First-principles data

Within DFT-LDA, beta-lithium phosphate is found to have a unit cell volume (16 atoms) of 148.5 Å³.
VFeOsAl (space group F-43m) was studied in r2SCANh, where its unit cell volume equals 199.2 Å³, its number of atoms in the cell equals 16 and its volume per atom equals 12.45 Å³.
Within r2SCAN+rVV10, Cd<sub>2</sub>RbCs<sub>2</sub>Br<sub>7</sub> (space group I4/mmm) is found to have a unit cell volume of 850.1 Å³ and a number of formula units Z of 2.
Pd5Al (space group P4/mmm) was studied in EAM (force field) (remark: doubtful: it relaxed to a cell whose proportions differ from the given one's by over 8%), where its unit cell volume (6 atoms) equals 90.20 Å³.
Ti<sub>2</sub>KN<sub>3</sub> (space group P-3m1) was studied in DFT (PBEsol), where its unit cell volume equals 68.88 Å³ and its number of formula units Z equals 1.
Within r2SCANh, V<sub>8</sub>BiY<sub>7</sub>O<sub>32</sub> (space group I-4) is found to have a unit cell volume (96 atoms) of 1136 Å³.
Within PET-OMat-S (machine-learned potential), In5N2P2Sb (space group R3m) is found to have a unit cell volume (hexagonal axes, 30 atoms) of 708.7 Å³ and a volume per atom of 23.62 Å³.
Within HSE06 hybrid DFT, Fr<sub>2</sub>AsOF<sub>5</sub> (space group I4mm) is found to have a unit cell volume (18 atoms) of 407.2 Å³.
MgCd2ZnTe4 (space group P-42m) was studied in r2SCAN meta-GGA, where its unit cell volume equals 265.0 Å³ and its number of formula units Z equals 1.
Within DFT (PBEsol), MoNbN<sub>2</sub> (space group Imm2) is found to have a unit cell volume (Z = 4) of 164.2 Å³ and a volume per atom of 10.26 Å³.
WC-type MoN (space group P-6m2) was studied in BLYP, where its unit cell volume (2 atoms) equals 21.33 Å³ and its volume per atom equals 10.67 Å³.
Within r2SCAN+D3(BJ), Nb<sub>4</sub>Se<sub>7</sub>S (space group P3m1) is found to have a unit cell volume of 259.6 Å³ and a number of atoms in the cell of 12.
Within PET-OMAD-S (machine-learned potential), ZrHfSi2 (space group P21/m) is found to have a unit cell volume of 136.0 Å³, a number of atoms in the cell of 8 and a volume per atom of 17.00 Å³.
Zr<sub>3</sub>O (space group P6<sub>3</sub>22) was studied in DFT (PBE), where its unit cell volume (8 atoms) equals 144.3 Å³ and its volume per atom equals 18.04 Å³.
MgY<sub>2</sub>O<sub>4</sub> (space group P2<sub>1</sub>/m) was studied in r2SCAN meta-GGA, where its unit cell volume equals 175.1 Å³, its number of atoms in the cell equals 14 and its volume per atom equals 12.51 Å³.
Within BLYP, LiZnP (lithium zinc phosphide) (space group F-43m) is found to have a unit cell volume (Z = 4) of 200.4 Å³ and a volume per atom of 16.70 Å³.
AlSc<sub>4</sub>YN<sub>6</sub> (space group C2) was studied in SevenNet-l3i5 (machine-learned potential), where its unit cell volume (Z = 2) equals 280.6 Å³.
Within r2SCAN+U, Mn<sub>2</sub>LiO<sub>2</sub>F<sub>3</sub> (space group Cmcm) is found to have a unit cell volume (Z = 4) of 374.7 Å³.
Ti<sub>2</sub>LaKO<sub>6</sub> (space group Amm2) was studied in SevenNet-0 (machine-learned potential), where its unit cell volume (20 atoms) equals 246.7 Å³.
OsHgCl<sub>6</sub> (space group C2/c) was studied in r2SCAN+rVV10, where its unit cell volume equals 833.3 Å³ and its number of formula units Z equals 4.
Within r2SCAN meta-GGA, PtRu<sub>3</sub>La<sub>2</sub> (space group R-3m) is found to have a unit cell volume (hexagonal axes) of 343.8 Å³ and a number of atoms in the cell of 18.
Within r2SCAN meta-GGA, Cr<sub>2</sub>Sr<sub>3</sub>S<sub>6</sub> (space group R-3c) is found to have a unit cell volume (hexagonal axes) of 1422 Å³ and a number of atoms in the cell of 66.
Zn<sub>3</sub>Au<sub>6</sub>Sr<sub>2</sub> (space group R-3c) was studied in r2SCAN meta-GGA, where its unit cell volume (hexagonal axes, 66 atoms) equals 1352 Å³ and its volume per atom equals 20.48 Å³.
Within GFN1-xTB (tight binding), Si4Ge3C (space group P-43m) is found to have a unit cell volume (8 atoms) of 155.9 Å³.
Zn<sub>3</sub>Hg<sub>2</sub>Cd<sub>3</sub>S<sub>8</sub> (space group P3m1) was studied in r2SCAN meta-GGA, where its unit cell volume (16 atoms) equals 372.4 Å³.
Within r2SCAN+rVV10, Cs5AcO4 (space group C2/m) is found to have a unit cell volume (Z = 2) of 556.0 Å³ and a volume per atom of 27.80 Å³.
Within HSE06 hybrid DFT, LaSc2Zn (space group P4mm) is found to have a unit cell volume of 103.2 Å³ and a number of atoms in the cell of 4.
antiperovskite Sr<sub>3</sub>GeO (space group Pnma) was studied in r2SCAN meta-GGA, where its unit cell volume equals 518.1 Å³ and its number of formula units Z equals 4.
perovskite barium stannate was studied in r2SCAN meta-GGA, where its unit cell volume equals 70.49 Å³ and its number of formula units Z equals 1.
Li3SbS4 (space group R3c) was studied in DFT (PBEsol), where its unit cell volume (hexagonal axes, 48 atoms) equals 1011 Å³.
SnPbTe2 (space group P4/mmm) was studied in r2SCAN meta-GGA, where its unit cell volume (4 atoms) equals 134.0 Å³.
Within DFT (PBEsol), Sc<sub>2</sub>O<sub>3</sub> (scandia) (space group R-3) is found to have a unit cell volume (hexagonal axes) of 366.1 Å³, a number of formula units Z of 6 and a volume per atom of 12.20 Å³.